First-principles data

We ran the Bethe-Salpeter equation (on r2SCAN's bands) on Sr2TaN3 (C2/c) and found that its binding energy of the lowest singlet exciton by the Bethe-Salpeter equation is 0.436 eV, its height of the lowest singlet exciton above the lowest triplet is 53.0 meV, its best-polarised oscillator strength of the first bright exciton is 3.8 per nm³, its total oscillator strength of the first bright exciton is 1.28 per nm³, its separation of the lowest singlet from the first that isn't dark is 62 meV and its separation of the first bright exciton from the lowest singlet is 62 meV.